GaB2Al3P6 (space group P31m) | DFT (PBEsol) | unit cell volume: 205.1 Å³ | number of formula units Z: 1 | volume per atom: 17.09 Å³
La3Sn2N3O4 (space group Immm) | RPBE | unit cell volume (24 atoms): 373.2 Å³
Cs2Li2NpTe4 (space group C2/m) | r2SCAN+rVV10 | unit cell volume (18 atoms): 634.9 Å³
Sc2CAs (space group P63/mmc, #194) | DFT (r2SCAN) | unit cell volume: 130.2 Å³ | number of atoms in the cell: 8
manganese selenide (MnSe) (space group P-3m1, #164) | rev-vdW-DF2 | unit cell volume: 90.39 Å³ | number of formula units Z: 2 | volume per atom: 22.60 Å³
RbMgAs (space group P4/nmm, #129) | r2SCAN+rVV10 | unit cell volume: 168.8 Å³ | number of atoms in the cell: 6 | volume per atom: 28.13 Å³
Ca5Mn2O8 (space group Immm, #71) | r2SCAN+U | unit cell volume: 399.9 Å³ | number of formula units Z: 2
gallium niobate (GaNbO4) (space group I-4m2, #119) | DFT (PBEsol) | unit cell volume (Z = 2): 145.9 Å³
La3CoIn (space group C2/m) | DFT (r2SCAN) | unit cell volume: 602.4 Å³ | number of formula units Z: 4 | volume per atom: 30.12 Å³
LaAu2Li2 (space group I4/mmm) | hybrid DFT (HSE06) | unit cell volume: 214.3 Å³ | number of atoms in the cell: 10
InMnVBr6 (space group P312, #149) | DFT-LDA | unit cell volume: 240.4 Å³ | number of formula units Z: 1 | volume per atom: 26.71 Å³
CaCd2O3 (space group Cmmm, #65) | hybrid DFT (HSE06) | unit cell volume (Z = 2): 182.3 Å³
InGa2AlP2As2 (space group Fmm2, #42) | GFN1-xTB (tight binding) | unit cell volume: 740.4 Å³ | number of formula units Z: 4
VCrFe14 (space group Cmmm, #65) | DFT (r2SCAN) | unit cell volume: 377.9 Å³ | number of formula units Z: 2
BaAu2Sb2 (space group P21/m, #11) | r2SCAN+rVV10 | unit cell volume (Z = 2): 262.6 Å³ | volume per atom: 26.26 Å³
MnFeCo20Pt2 (space group Amm2, #38) | DFT (PBEsol) | unit cell volume: 525.8 Å³ | number of formula units Z: 2 | volume per atom: 10.95 Å³
Li2NiO2 (space group Immm) | r2SCAN+U | unit cell volume (Z = 2): 92.30 Å³
K4PdSn4 (space group P42/n, #86) | DFT (PBE) | unit cell volume (18 atoms): 677.7 Å³
rubidium copper trichloride (RbCuCl3) (space group C2/c, #15) | DFT (r2SCAN) | unit cell volume (40 atoms): 1036 Å³
1T-silicon ditelluride (space group P-3m1, #164) | optB86b-vdW | unit cell volume (Z = 1): 82.86 Å³ | volume per atom: 27.62 Å³
A15 niobium-tin (space group Pm-3n, #223) | DFT (r2SCAN) | unit cell volume (8 atoms): 149.0 Å³
HfBi2 (space group P4/nmm) | hybrid DFT (HSE06) | unit cell volume (6 atoms): 160.7 Å³
Li15CuAl16O32 (space group P3m1, #156) | hybrid DFT (HSE06) | unit cell volume (Z = 1): 526.7 Å³
Re2Mn4O9 (space group P-3c1, #165) | PBE+U | unit cell volume: 351.9 Å³ | number of formula units Z: 2
sodium carbonate (Na2CO3) (space group C2/m, #12) | DFT (r2SCAN) | unit cell volume (24 atoms): 267.8 Å³
CaSiAs2 (space group I-42d, #122) | HSE06+D3 | unit cell volume (Z = 4): 361.1 Å³
Pb2ZrHfO6 (space group Fm-3m, #225) | MACE-MPA-0 (machine-learned potential) | unit cell volume: 585.2 Å³ | number of formula units Z: 4
Sr2AuP (space group R-3m, #166) | PET-MAD-S 1.6 (machine-learned potential) | unit cell volume (hexagonal axes): 378.5 Å³ | number of atoms in the cell: 12
Cs2GeBr5I (space group I4mm, #107) | hybrid DFT (HSE06) | unit cell volume: 693.3 Å³ | number of formula units Z: 2 | volume per atom: 38.52 Å³
PdCoSe2 (space group R-3m) | DFT (PBE) | unit cell volume (hexagonal axes): 223.1 Å³ | number of formula units Z: 3
ZrOsSi (space group P-62m) | DFT (r2SCAN) | unit cell volume: 143.4 Å³ | number of atoms in the cell: 9
Zr3Ni8Al (space group R3m) | DFT (r2SCAN) | unit cell volume (hexagonal axes, 36 atoms): 478.1 Å³ | volume per atom: 13.28 Å³